r2SCAN+U gives 6H delafossite AgCoO2 an average volume per atom of 10.9 Å³ per atom.
r2SCAN gives Gd4Si3S12 (R3c) (T/K = 300) an a-axis lattice thermal conductivity of 0.45 W/mK, a LTC along the b-axis of 0.45 W/mK and a lattice thermal conductivity along [001] of 0.90 W/mK.